According to r²SCAN+rVV10, I$_2$OsTh$_2$ [R$\bar{3}$m, rhombohedral] has an I quadrupolar coupling constant C$_Q$ (absolute value) of 94.6 MHz and a position of the highest-frequency peak in the iodine NQR spectrum of 28.4 MHz.